DFT results

When Ga2 La2 Sn1 (Cmcm, no. 63) is calculated with r²SCAN, the energy above hull is 20 meV/atom, the cohesive energy is 4.20 eV/atom, the states at Fermi level is 0.35 per eV per atom, the unenhanced Sommerfeld coefficient is 4.20 mJ/(mol K²), the density is 6.56 g/cm³ and the formation energy with spin-orbit coupling is -0.842 eV/atom.